DFT results

Mg4Si3GeN8 [P1] by SevenNet-l3i5+D3(BJ) (machine-learned potential) → volume of the conventional unit cell 174.2 Å³, number of formula units Z 1
Ag₂CuAu₃I₈ [C2] by PBEsol → unit-cell volume (Z = 2) 905.3 Å³